Computed values

spinel ZnIn2O4 (Fd-3m, No. 227) | DFT-PBEsol | volume of the unit cell 710.4 Å³ | number of atoms in the cell 56
La2Ti2HfZrPt4 (C222, No. 21) | DFT-r2SCAN | unit cell volume 441.5 Å³ | number of formula units Z 2
Ba2SnSbS5 (Cmc2_1, No. 36) | r²SCAN+rVV10 | conventional cell volume (36 atoms) 979.2 Å³
KZn4(BO3)3 (P2/c, No. 13) | r²SCAN+D3 | cell volume 420.9 Å³ | number of formula units Z 2 | volume per atom 12.38 Å³
Cd3Zn2Se4Te (Imm2, No. 44) | PBE0-1/3 | unit cell volume (20 atoms) 546.2 Å³ | volume per atom 27.31 Å³
Al4SeS3 (Cm, No. 8) | MACE-MPA-0+D3(BJ) (machine-learned potential) | volume of the unit cell 357.4 Å³ | number of formula units Z 2
InScN2 (P3m1) | PET-MAD-S 1.6 (machine-learned potential) | cell volume 59.85 Å³ | number of atoms in the cell 4
Ni5Pd3 (I4/mmm, No. 139) | MEAM (force field) | volume of the conventional unit cell (16 atoms) 202.5 Å³ | volume per atom 12.65 Å³
Nb2Ti6Si7Ge (Pmmm) | optB88-vdW | cell volume V 247.9 Å³ | number of formula units Z 1
DySbTe2Se (R3m, No. 160) | r²SCAN+rVV10 | cell volume V (hexagonal axes) 462.3 Å³ | number of formula units Z 3 | volume per atom 30.82 Å³
BaCuBSe3 (C2/m, No. 12) | DFT-HSE06 | cell volume (24 atoms) 611.9 Å³ | volume per atom 25.49 Å³
Li3CrH2O2 (I4/mmm, No. 139) | DFT-r2SCAN | unit cell volume (Z = 2) 124.3 Å³ | volume per atom 7.770 Å³
ScBi2AlO6 (R3, No. 146) | PET-OMat-S (machine-learned potential) | conventional cell volume (hexagonal axes, 30 atoms) 381.2 Å³
Li2HfV (Pmmm, No. 47) | DFT-PBEsol | unit cell volume 66.18 Å³ | number of atoms in the cell 4
ZrB (Pnma) | DFT-r2SCAN | unit cell volume (8 atoms) 108.7 Å³
NaOH (Pnma) | DFT-r2SCAN | unit cell volume (Z = 4) 119.3 Å³ | volume per atom 9.940 Å³
WMn (R-3m, No. 166) | PET-OMat-S (machine-learned potential) (remark: not the ground state) | unit-cell volume (hexagonal axes, Z = 3) 83.97 Å³
In6AsP3Sb2 (P1, No. 1) | PET-MAD-S 1.6+D3(BJ) (machine-learned potential) | unit-cell volume 342.1 Å³ | number of formula units Z 1
HfZrS4 (P-4m2, No. 115) | DFT-PBEsol | unit cell volume 119.4 Å³ | number of formula units Z 1 | volume per atom 19.90 Å³
Ta7Pd6 (R-3m, No. 166) | EAM (force field) | cell volume V (hexagonal axes, 39 atoms) 679.7 Å³ | volume per atom 17.43 Å³
PtCu2Al4 (Cmmm, No. 65) | OFR2 | unit-cell volume (Z = 2) 202.0 Å³
KMnP (P4/nmm, No. 129) | MACE-MPA-0 (machine-learned potential) (remark: not the ground state) | cell volume V 154.4 Å³ | number of formula units Z 2
MgCu2-type CeAl2 | DFT-PBE | volume of the conventional unit cell (24 atoms) 504.2 Å³ | volume per atom 21.01 Å³
K3CdB5O10 (P2_1/c, No. 14) | vdW-DF2 | unit cell volume (76 atoms) 1097 Å³